DFT results

At the r²SCAN+rVV10 shifted to the HSE06 gap level, C₁₃H₁₁CdCl₂NO₅ [P2₁] shows a lowest photon energy with direct absorption coefficient α_dir ≥ 1 μm⁻¹ of 4.09 eV, a calculated absorption onset energy minus bandgap of 0.02 eV, a lowest photon energy with direct absorption coefficient α_dir ≥ 10 μm⁻¹ of 4.17 eV, a direct optical absorption coefficient α at λ = 589 nm of 0.00 per μm and an ideal PCE at 0.5 μm absorber thickness (direct transitions only) of 0.0 %.